[vdW-DF-cx] Pb2TiSnO6 in P4mm, no. 99: reciprocal of the direction-averaged inverse hole effective mass = 0.677 m_0
[PBEsol] Li8Te3O in Pm-3m, no. 221: reciprocal of the direction-averaged inverse hole effective mass = 0.602 m_0, maximum phonon frequency at Γ (simulation cell) = 488.8 cm-1
[PBE+D3(BJ)] BaCO3 in R3m, +4.5% uniaxial strain along [0001], other dimensions held (remark: doubtful): reciprocal of the direction-averaged inverse hole effective mass = 2.575 m_0
[TASK] ordered ZnS0.5Te0.5 in P-4m2, no. 115, ε_biax = +3.6% in the (001) plane, all other strains zero: reciprocal of the direction-averaged inverse hole effective mass = 0.339 m_0
[GLLB-SC] HfSiO4 in I4_1/amd, no. 141, at p = 6 GPa (remark: doubtful): reciprocal of the direction-averaged inverse hole effective mass = 2.492 m_0
[PBEsol] ordered Mg0.5Zn0.5SnO3 in Pm, no. 6 (remark: doubtful): reciprocal of the direction-averaged inverse hole effective mass = 0.673 m_0
[PBEsol] BaSr3F8 in Pm-3m: reciprocal of the direction-averaged inverse hole effective mass = 2.941 m_0
[vdW-DF-C09] HfPtSi in F-43m, no. 216: reciprocal of the direction-averaged inverse hole effective mass = 0.454 m_0, G_H = 71.36 GPa, modulus of elasticity (Hill average) = 189.5 GPa, elastic modulus C11 = 253.5 GPa, elastic modulus C12 = 147.9 GPa